Simulation summary

| crystal | symmetry | functional | remark | result |
|---|---|---|---|---|
| intermetallic NiIr | P4/nmm, No. 129 | r2SCAN | - | critical temperature for antiferromagnetic order 406 K; mean-field critical temperature 540 K; Curie–Weiss temperature 469 K; magnon bandwidth 481 meV; maximum spin-wave velocity 30 km/s |
| Zn2V3O8 | R-3m | r²SCAN+U | - | critical temperature for antiferromagnetic order 48 K; mean-field critical temperature 87 K; Curie–Weiss temperature 81 K; magnon bandwidth 69 meV; maximum spin-wave velocity 2.6 km/s; minimum spin-wave velocity 1.1 km/s |
| calcium chromium carbide (CaCrC) | P4/nmm, No. 129 | r2SCAN | The state that began with all its spins parallel has moments of quite other sizes, and lies 48 meV per spin above this order in r2SCAN+rVV10, which is far less than in the model. So its spins don't follow the model, and none of these values can be relied on | critical temperature for antiferromagnetic order 427 K; mean-field critical temperature 664 K; Curie–Weiss temperature -219 K; magnon bandwidth 433 meV |
| SrLaCuAlO5 | Pbcm, No. 57 | r2SCAN | - | critical temperature for antiferromagnetic order 217 K; mean-field critical temperature 438 K; Curie–Weiss temperature -283 K; magnon bandwidth 504 meV; maximum spin-wave velocity 160 km/s |
| CsCrP2S7 | C2, No. 5 | r2SCAN | - | critical temperature for antiferromagnetic order 7.3 K; mean-field critical temperature 21 K; Curie–Weiss temperature -28 K; magnon bandwidth 4.2 meV; maximum spin-wave velocity 3.1 km/s |
| Li2MnV(PO4)2 | P21/m | r²SCAN+U | - | critical temperature for antiferromagnetic order 26 K; mean-field critical temperature 46 K; Curie–Weiss temperature -50 K; magnon bandwidth 8.1 meV; maximum spin-wave velocity 2.1 km/s; minimum spin-wave velocity 0.41 km/s |
| intermetallic V2AuSn | I4/mmm, No. 139 | r2SCAN | - | critical temperature for antiferromagnetic order 1390 K; mean-field critical temperature 1950 K; Curie–Weiss temperature -2110 K; magnon bandwidth 490 meV; maximum spin-wave velocity 170 km/s; minimum spin-wave velocity 110 km/s |
| ordered Na1.5Li0.5MnO3 | C2/m, No. 12 | r²SCAN+U | - | critical temperature for antiferromagnetic order 30 K; mean-field critical temperature 64 K; Curie–Weiss temperature -33 K; magnon bandwidth 12 meV; maximum spin-wave velocity 4.0 km/s; minimum spin-wave velocity 0.34 km/s |
| RbFeO2 (rubidium ferrite) | Pbca, No. 61 | r2SCAN | - | critical temperature for antiferromagnetic order 1010 K; mean-field critical temperature 1590 K; Curie–Weiss temperature -1500 K |
| Mn3PSe8 | R-3m | r²SCAN+rVV10 | Some of its fitted couplings may be false, so none of these values can be relied on | critical temperature for antiferromagnetic order 241 K; mean-field critical temperature 390 K; Curie–Weiss temperature 346 K; magnon bandwidth 127 meV; maximum spin-wave velocity 7.4 km/s; minimum spin-wave velocity 3.8 km/s |
| iron scandium fluoride (FeScF6) | Fm-3m, No. 225 | r²SCAN+U | - | critical temperature for antiferromagnetic order 7.2 K; mean-field critical temperature 9.8 K; Curie–Weiss temperature -12 K; magnon bandwidth 1.1 meV; maximum spin-wave velocity 0.79 km/s |
| intermetallic Sc2Zr3Fe2 | C2/m, No. 12 | r2SCAN | - | critical temperature for antiferromagnetic order 358 K; mean-field critical temperature 494 K; Curie–Weiss temperature 81 K; magnon bandwidth 231 meV; maximum spin-wave velocity 56 km/s; minimum spin-wave velocity 31 km/s |
| K3NaTc2O8 | C2/m | r2SCAN | - | critical temperature for antiferromagnetic order 3.8 K; mean-field critical temperature 7.6 K |
| silver vanadium oxide (AgV2O6) | C2/c, No. 15 | r2SCAN | - | critical temperature for antiferromagnetic order 69 K; mean-field critical temperature 108 K; Curie–Weiss temperature -92 K; magnon bandwidth 71 meV; maximum spin-wave velocity 31 km/s; minimum spin-wave velocity 24 km/s |
| RhRuTaO6 | P42nm | r2SCAN | - | critical temperature for antiferromagnetic order 71 K; mean-field critical temperature 106 K; Curie–Weiss temperature -155 K; magnon bandwidth 35 meV; maximum spin-wave velocity 16 km/s |
| Sc2FeSi2 | Immm | r2SCAN | - | critical temperature for antiferromagnetic order 312 K; mean-field critical temperature 426 K; magnon bandwidth 155 meV |
| titanium vanadium oxide (TiVO4) | Cmmm, No. 65 | r²SCAN+U | - | critical temperature for antiferromagnetic order 10 K; mean-field critical temperature 42 K; Curie–Weiss temperature 31 K |
| NaFeCl4 (sodium tetrachloroferrate(III)) | P2_12_12_1, No. 19 | r²SCAN+U+rVV10 | - | critical temperature for antiferromagnetic order 12 K; mean-field critical temperature 17 K; Curie–Weiss temperature -11 K; magnon bandwidth 2.2 meV; maximum spin-wave velocity 0.79 km/s; minimum spin-wave velocity 0.51 km/s |
| FeAsO4 (iron(III) arsenate) | P3_121, No. 152 | r²SCAN+U | - | critical temperature for antiferromagnetic order 31 K; mean-field critical temperature 46 K; Curie–Weiss temperature -59 K; magnon bandwidth 5.3 meV; maximum spin-wave velocity 3.1 km/s; minimum spin-wave velocity 2.0 km/s |
| Mg6RuO8 | Fm-3m | r2SCAN | - | critical temperature for antiferromagnetic order 5.2 K; mean-field critical temperature 14 K; Curie–Weiss temperature -41 K; magnon bandwidth 10 meV; maximum spin-wave velocity 6.4 km/s; minimum spin-wave velocity 4.1 km/s |
| ZrV2F8 | C2/m | r²SCAN+U | - | critical temperature for antiferromagnetic order 12 K; mean-field critical temperature 116 K; Curie–Weiss temperature -144 K; magnon bandwidth 17 meV; maximum spin-wave velocity 5.2 km/s; minimum spin-wave velocity 1.1 km/s |
| intermetallic Hf2Co2Sn | Cmmm, No. 65 | r2SCAN | - | critical temperature for antiferromagnetic order 369 K; mean-field critical temperature 530 K; Curie–Weiss temperature 157 K; magnon bandwidth 728 meV; maximum spin-wave velocity 150 km/s; minimum spin-wave velocity 64 km/s |
| OsCl2F2 | Cmmm, No. 65 | r²SCAN+rVV10 | - | critical temperature for antiferromagnetic order 67 K; mean-field critical temperature 160 K; Curie–Weiss temperature -201 K; magnon bandwidth 45 meV; maximum spin-wave velocity 24 km/s; minimum spin-wave velocity 7.6 km/s |
| calcium manganese oxide (CaMnO2) | Pmmn, No. 59 | r²SCAN+U | - | critical temperature for antiferromagnetic order 29 K; mean-field critical temperature 65 K; Curie–Weiss temperature -111 K; magnon bandwidth 8.8 meV; maximum spin-wave velocity 4.9 km/s |